rVV10 run on SrCa2SiCl2 (space group #71) finished: volume of the unit cell = 334.0 Å³, number of atoms in the cell = 12
DFT-PBEsol run on In2Ge2O7 (space group #227) finished: unit cell volume = 931.4 Å³, number of formula units Z = 8
DFT (r2SCAN) run on SrCaRh2O6 (space group #12) finished: volume of the unit cell = 463.5 Å³, number of formula units Z = 4
DFT (r2SCAN) run on Ti4NbSn3 (space group #162) finished: cell volume V (16 atoms) = 308.6 Å³
DFT (LDA) run on Na4Br3I (space group Pm-3m) finished: cell volume = 208.6 Å³, number of formula units Z = 1, volume per atom = 26.08 Å³
DFT-PBEsol run on AlB3N4 (space group #6) finished: unit cell volume (8 atoms) = 60.17 Å³
DFT (r2SCAN) run on Sr5Rh2Ag (space group #140) finished: unit cell volume (32 atoms) = 1014 Å³, volume per atom = 31.70 Å³
DFT (r2SCAN) run on BaCaMg2Au4Sn2 (space group #21) finished: unit cell volume = 485.9 Å³, number of formula units Z = 2